| crystal | symmetry | method | remark | result |
|---|---|---|---|---|
| TaCo₄ | I4/m, No. 87 | MS0 | another spin order may be lower | net magnetic moment per formula unit 5.64 μB |
| KBaP₅ | Imm2, No. 44 | r2SCAN+rVV10 | - | magnetic moment 0.00 μB per formula unit |
| LaTiTaO₆ | P321, No. 150 | r²SCAN | - | total magnetic moment 0.00 μB/formula unit |
| ScCoAs | Pnma, No. 62 | PBE | - | magnetic moment 0.59 μB per formula unit |
| CaWO₄ | P2/c, No. 13 | r²SCAN | - | magnetic moment 0.00 μB/formula unit |
| YZnPO | P4/nmm, No. 129 | HSE06 | - | magnetic moment per formula unit 0.00 μB |
| Ca3Co2Pt2P4 | P-3m1 | PBE | - | net moment 0.37 μB per formula unit |
| La₈CoSn₂ | C2/m, No. 12 | r²SCAN | - | total magnetic moment 0.00 μB/formula unit |
| Cs6Ag3Ta2SbTe12 | C2/c | r2SCAN+rVV10 | - | total spin moment 0.00 μB/formula unit |
| SmIrIn₅ | P4/mmm, No. 123 | r²SCAN | 4f moments left out | total magnetic moment 0.00 μB/formula unit |
| NdGaSb₂ | I4̄2d, No. 122 | r²SCAN | 4f moments left out | magnetic moment per formula unit 0.00 μB |
| VFe₅Al₂ | R3̄m, No. 166 | HISS | doubtful: the run may have ended in a false, metastable or unconverged electronic or spin state; another spin order may be lower | total spin moment 4.77 μB/formula unit |
| KIr₄Ge₂ | Cmmm, No. 65 | r²SCAN | - | total spin moment per formula unit 0.00 μB |
| Rb₄Ba₄TiNb₂WO₁₅(O₂) | P1, No. 1 | r²SCAN | - | net magnetic moment per formula unit 0.00 μB |
| Cs₂MoCl₄Br₂ | I4/mmm, No. 139 | LDA | other calculations of this phase find no net moment | total spin moment 2.00 μB/formula unit |
| TiRu2Ge2 | P4/mmm | r²SCAN | - | total magnetic moment 0.00 μB per formula unit |
| Ga₄SiS₄ | Pa3̄, No. 205 | r²SCAN | - | total magnetic moment per formula unit 0.00 μB |
| Mn₂Fe₃W(PO₄)₆ | R3, No. 146 | r2SCAN+U | - | magnetic moment per formula unit 4.00 μB |
| Ba₃As₂ | I4̄2d, No. 122 | PBEsol | - | total magnetic moment 0.00 μB/formula unit |
| Eu₅Si₃ | I4/mcm, No. 140 | r²SCAN | - | magnetic moment per formula unit 35.17 μB |
| perovskite CaRhO3 | Pnma | r²SCAN | - | total magnetic moment 1.0 μB per formula unit |
| CaLa₅ | P6̄2m, No. 189 | r²SCAN | - | total magnetic moment per formula unit 0.00 μB |
| MgCdTe₂ | P4̄m2, No. 115 | r2SCAN+rVV10 | - | net magnetic moment 0.00 μB per formula unit |
| Eu₂NBr | P3̄m1, No. 164 | r²SCAN | the magnetic order is undecided | magnetic moment 14.0 μB/formula unit |
| CsGaSn₂Te₆ | P1, No. 1 | r2SCAN+rVV10 | - | magnetic moment 0.00 μB per formula unit |
| FeTe | Cmme | LDA | - | net magnetic moment 0.00 μB/formula unit |
| Sc₆CoSb₂ | P6̄2m, No. 189 | PBE | - | net moment per formula unit 0.00 μB |
| K2PtTe | Cmcm | r2SCAN+rVV10 | - | net moment per formula unit 0.00 μB |
| Sr3Zn2O5 | Cmcm | r²SCAN | - | total magnetic moment 0.00 μB/formula unit |
| LaPtSi₃ | I4mm, No. 107 | r²SCAN | - | total magnetic moment 0.00 μB per formula unit |
| CsHoO₂ | P6₃/mmc, No. 194 | r²SCAN | 4f moments left out | magnetic moment 0.00 μB/formula unit |
| Cd₂Re₂O₇ | Fd3̄m, No. 227 | PBE0 | - | magnetic moment 4.00 μB per formula unit |